Sr$_{2}$CaInO (P4/mmm) | HSE06 | unit cell volume (5 atoms) 133.7 Å³ | volume per atom 26.74 Å³
BaThAu$_{2}$Sb$_{2}$ (P-6m2) | PBEsol | unit-cell volume (Z = 1) 167.2 Å³
Sc$_{2}$CBr$_{2}$ (R-3m) | rev-vdW-DF2 | unit cell volume (hexagonal axes) 296.8 Å³ | number of atoms in the cell 15
K4CuAs2 (R-3m) | PBE | unit-cell volume (hexagonal axes, Z = 3) 766.5 Å³
GeSe$_{3}$ (P2$_{1}$/m) | r2SCAN+rVV10 | conventional cell volume (8 atoms) 197.8 Å³
AuCuIn (Cmcm) | PBE | unit-cell volume (12 atoms) 211.4 Å³
RbKHgP (P6$_{3}$mc) | PET-OMat-S (machine-learned potential) | cell volume (Z = 2) 262.6 Å³
MgSiO$_{3}$ ilmenite | PET-MAD-S 1.6+D3(BJ) (machine-learned potential) | cell volume (hexagonal axes) 260.0 Å³ | number of formula units Z 6
SnGeO$_{4}$ (Pmn2$_{1}$) | rigid-ion Morse (force field) | conventional cell volume 127.7 Å³ | number of formula units Z 2
ScAl$_{2}$N$_{3}$ (P6$_{3}$mc) | PBE | unit cell volume (Z = 2) 143.0 Å³ | volume per atom 11.91 Å³
Pt16BiP (C2/m) | HSE06 | unit cell volume (36 atoms) 564.9 Å³ | volume per atom 15.69 Å³
Ni$_{6}$Cu$_{2}$Al (P4$_{2}$/mnm) | r²SCAN | volume of the conventional unit cell (Z = 2) 195.8 Å³
Ta$_{5}$As$_{4}$ (I4/m) | r²SCAN | unit cell volume 333.4 Å³ | number of atoms in the cell 18 | volume per atom 18.52 Å³
La$_{3}$AuO (Pnma) | r²SCAN | unit cell volume (20 atoms) 510.6 Å³
pyrite TiO$_{2}$ | MACE-MPA-0 (machine-learned potential) | cell volume V (12 atoms) 117.7 Å³
Na$_{2}$AgYCl$_{6}$ (R-3) | r²SCAN | volume of the unit cell (hexagonal axes, Z = 3) 780.6 Å³ | volume per atom 26.02 Å³
Cs$_{5}$ZrTiF$_{13}$ (P3m1) | r²SCAN | cell volume V 463.4 Å³ | number of formula units Z 1
ordered CuGa$_{0.5}$Al$_{0.5}$Se$_{2}$ (I-4) | r²SCAN | cell volume V 347.4 Å³ | number of atoms in the cell 16 | volume per atom 21.71 Å³
ordered CdSn$_{0.5}$Ge$_{0.5}$As$_{2}$ (I-4) | WC | volume of the conventional unit cell 431.8 Å³ | number of atoms in the cell 16 | volume per atom 26.99 Å³
RhPtAg (P2/m) | PBEsol | volume of the unit cell 89.68 Å³ | number of formula units Z 2 | volume per atom 14.95 Å³
HfZr$_{2}$SnO$_{8}$ (Amm2) | MACE-MPA-0 (machine-learned potential) | unit-cell volume (24 atoms) 280.1 Å³
monoclinic IrPdNi₂Ge₄ (Pm) | SevenNet-0 (machine-learned potential) | unit cell volume 119.8 Å³ | number of formula units Z 1
antifluorite Mg$_{2}$Sn (Fm-3m) | PBEsol | unit cell volume (Z = 4) 305.4 Å³ | volume per atom 25.45 Å³
MgMnO$_{2}$ (C2/c) | PBE+U | unit-cell volume 338.6 Å³ | number of atoms in the cell 32
Y4Ge3 (I-43d) | PBEsol | cell volume V (Z = 4) 667.5 Å³ | volume per atom 23.84 Å³
Ca3LaNi8 (R3m) | SevenNet-0 (machine-learned potential) | unit-cell volume (hexagonal axes) 567.2 Å³ | number of formula units Z 3
AgCu (Pm-3m) | HSE06 | conventional cell volume (Z = 1) 29.76 Å³ | volume per atom 14.88 Å³
W$_{2}$Pt$_{2}$S$_{6}$TeSe (Cm) | GFN1-xTB (tight binding) | cell volume 452.8 Å³ | number of formula units Z 2
C$_{12}$H$_{8}$Br$_{2}$N$_{2}$O$_{2}$Ru (Pc) | r2SCAN+rVV10 | cell volume V (Z = 2) 688.5 Å³ | volume per atom 12.75 Å³
InGa2AlSb4 (P-42m) | HSE06 | unit cell volume 243.7 Å³ | number of formula units Z 1 | volume per atom 30.46 Å³
rocksalt CrC | PBE | cell volume (Z = 4) 67.12 Å³
U$_{2}$Fe$_{3}$Al (P6$_{3}$/mmc) | SevenNet-0 (machine-learned potential) (remark: doubtful: it relaxed to a cell whose proportions differ from the given one's by over 8%) | unit cell volume 184.1 Å³ | number of formula units Z 2